Computed values

Formula; Symmetry; Theory; Result
N2OTiZr; C2/m; HSE; "volume of the conventional unit cell (20 atoms) 241.1 Å³; volume per atom 12.05 Å³"
Pt2NiCu3; C2/m; EAM (force field); volume of the conventional unit cell (12 atoms) 144.8 Å³